DFT results

When intermetallic LiAcMgPt2 (space group I-4m2, #119) is calculated with r²SCAN, the unscreened plasma energy of free electrons is 4.44 eV, the least unscreened plasma energy over polarisations is 4.04 eV, the lowest plasmon is 10.03 eV, the plasmonic quality −ε1/ε2 at 633 nm is 0.20, the sunlight absorbed by an opaque piece is 39 % and the daylight through a 10 nm film is 38 %.
We ran r²SCAN on ThNi2H2 (space group P6/mmm) and found that its unscreened plasma energy of free electrons is 5.31 eV, its least unscreened plasma energy over polarisations is 4.72 eV, its lowest plasmon is 12.49 eV, its plasmonic quality −ε1/ε2 at 633 nm is 0.52, its sunlight absorbed by an opaque piece is 36 % and its daylight through a 10 nm film is 29 %.
When TaNb2Si6 (tantalum niobium silicide) (space group C222, #21) is calculated with r²SCAN, the unscreened plasma energy of free electrons is 3.50 eV, the least unscreened plasma energy over polarisations is 3.09 eV, the lowest plasmon is 20.80 eV, the sunlight absorbed by an opaque piece is 50 %, the daylight through a 10 nm film is 17 % and the width of hyperbolic range is 0.00 eV.
We ran r²SCAN on intermetallic La2RhIn (space group Pnma, #62) and found that its unscreened plasma energy of free electrons is 2.70 eV, its least unscreened plasma energy over polarisations is 2.48 eV, its lowest plasmon is 11.09 eV, its sunlight absorbed by an opaque piece is 45 %, its daylight through a 10 nm film is 28 % and its width of hyperbolic range is 0.00 eV.